{"formula": "VMoS2Se2", "sg": "P3m1", "xc": "PBE+D3(BJ)", "remark": "another spin order may be lower", "total magnetic moment [μB/formula unit]": 0.78}
{"formula": "TiCoNiCu", "sg": "P4mm", "xc": "PBEsol+SOC", "total magnetic moment [μB/formula unit]": 0.16}
{"formula": "Li2IrZn", "sg": "#216", "xc": "LDA", "total magnetic moment [μB/formula unit]": 0.00}
{"formula": "Mg6MnAs2", "sg": "#189", "xc": "HSE12s", "remark": "another spin order may be lower", "total magnetic moment [μB/formula unit]": 4.30}
{"formula": "CeScPaO6", "sg": "#44", "xc": "r²SCAN+U", "total magnetic moment [μB/formula unit]": 0.00}
{"formula": "NbGaGe", "sg": "#63", "xc": "PBE0", "total magnetic moment [μB/formula unit]": 0.00}
{"formula": "BeS", "sg": "#160", "xc": "r2SCAN", "total magnetic moment [μB/formula unit]": 0.00}
{"formula": "Zr2Pd3Cu", "sg": "P4mm", "xc": "r2SCAN", "total magnetic moment [μB/formula unit]": 0.00}
{"formula": "C2N4S2", "sg": "#12", "xc": "HSE06+D3", "total magnetic moment [μB/formula unit]": 0.00}
{"formula": "CsAsO3", "sg": "Pna21", "xc": "r2SCAN", "total magnetic moment [μB/formula unit]": 0.00}
{"formula": "La3Ga3Al2SnO14", "sg": "#150", "xc": "r2SCAN", "total magnetic moment [μB/formula unit]": 0.00}
{"formula": "La3Cu2In3", "sg": "#189", "xc": "r2SCAN", "total magnetic moment [μB/formula unit]": 0.00}
{"formula": "Rb2Ni3O4", "sg": "#70", "xc": "r²SCAN+rVV10", "total magnetic moment [μB/formula unit]": 0.00}
{"formula": "Cr2OTeBr2", "sg": "#25", "xc": "PBEsol", "remark": "another spin order may be lower", "total magnetic moment [μB/formula unit]": 6.54}
{"formula": "TlCu4S3", "sg": "P4/mmm", "xc": "r2SCAN", "total magnetic moment [μB/formula unit]": 0.00}
{"formula": "α-ZnP2", "xc": "r²SCAN+rVV10", "total magnetic moment [μB/formula unit]": 0.00}
{"formula": "Zr2NbP3", "sg": "P63/mmc", "xc": "PBEsol", "total magnetic moment [μB/formula unit]": 0.00}
{"formula": "Sc13Ag2", "sg": "P-1", "xc": "r2SCAN", "total magnetic moment [μB/formula unit]": 6.76}
{"formula": "YW2O6", "sg": "#26", "xc": "r2SCAN", "total magnetic moment [μB/formula unit]": 0.00}
{"formula": "Fe3C", "sg": "Pnma", "xc": "r2SCAN", "total magnetic moment [μB/formula unit]": 6.40}
{"formula": "TmMn2Ge2", "sg": "#139", "xc": "PBEsol", "remark": "other calculations of this phase find no net moment", "total magnetic moment [μB/formula unit]": 5.38}
{"formula": "Co4Mn3NiB4", "sg": "Amm2", "xc": "r2SCAN", "remark": "doubtful; another spin order may be lower", "total magnetic moment [μB/formula unit]": 10.53}
{"formula": "Sr2CuFeO3Se", "sg": "#129", "xc": "optPBE-vdW", "remark": "other calculations of this phase find no net moment", "total magnetic moment [μB/formula unit]": 4.20}
{"formula": "FeSi", "sg": "#12", "xc": "HSE06", "total magnetic moment [μB/formula unit]": 2.03}